Computed values

Crystal  Symmetry  System  Functional  Migration barrier for interstitial Cu [eV]
CaAl2O(BO3)2  R-3c  -  r2SCAN (on a learned potential's structures, which DFT didn't relax again where its forces were small, with any size correction from that potential's own relaxations)  0.35
Ca4PtO6  R-3c  ion: Cu, by: interstitial, directions: 1  r2SCAN (on a learned potential's structures, which DFT didn't relax again where its forces were small, with any size correction from that potential's own relaxations)  0.55